DFT results

compound  space group  case  method  remark  result
Sr<sub>2</sub>Pt<sub>4</sub>In<sub>3</sub>  No. 64  (101) surface  DFT (r2SCAN)  -  work function φ 3.7 eV
CsCuO(100)/NaMgAs(001)  -  -  r2SCAN+rVV10  -  work of separation 0.531 J/m2; shortest nearest-neighbour distance across the interface 2.32 Å; interface dipole potential -0.554 eV
SrHCl  P4/nmm  -  DFT (r2SCAN)  -  ion-clamped dielectric constant 3.33; ionic contribution to the dielectric constant 5.23; RI 1.82; Δn 0.003; below-bandgap Fresnel reflectance 0.085; α<sub>e</sub> 6.13 Å³ per formula unit
Mg<sub>4</sub>Pt<sub>3</sub>Zn  No. 139  -  DFT (r2SCAN)  -  formation enthalpy -0.7 eV per atom
V<sub>5</sub>Zn  No. 65  -  DFT (r2SCAN)  -  ⟨ε<sub>2</sub>^inter⟩ (800–2500 nm) 45
Cu<sub>3</sub>TaTe<sub>2</sub>Se<sub>2</sub>  No. 35  conduction-band electrons  r2SCAN + spin-orbit coupling  The undoped crystal's own electrons and holes change the coefficient by 10 μV/K or more up to 10¹⁸ per cm³ at 900 K, and the second set's often at heavier doping and lower temperature too. Those values hang on the gap, and on giving electrons and holes the same relaxation time. r2SCAN usually makes a gap too narrow. HSE06 gives these bands a gap of 1.73 eV  absolute Seebeck coefficient S(T = 600 K) at doping level N = 1e+18 cm⁻³ -692 μV/K; absolute Seebeck coefficient S(T = 600 K) at doping level N = 1e+19 cm⁻³ -494 μV/K; absolute Seebeck coefficient S(T = 600 K) at doping level N = 1e+20 cm⁻³ -298 μV/K; absolute Seebeck coefficient S(T = 600 K) at doping level N = 1e+21 cm⁻³ -115 μV/K
a-Ti<sub>0.9</sub>B<sub>0.1</sub>O<sub>1.95</sub>–4H-SiC interface  -  -  r2SCAN with hybrid band edges  a learned potential made the glass  VBO (semiconductor − the insulator) 1.858 eV
NbW6Mo  P4/mmm  -  DFT (r2SCAN)  -  volume 16 Å³/atom